We ran r2SCAN on orthorhombic Ga4Zn3Ag4 (space group Pmmm, orthorhombic) and found that its states at the Fermi level is 0.29 per eV per atom.

When Na6MnSe4 (space group P63mc) is calculated with r2SCAN+rVV10, the switching barrier upper bound is 50.5 meV/atom, the polar well depth upper bound is 50.5 meV/atom and the non-polar reference's energy above the crystal is 50.5 meV/atom.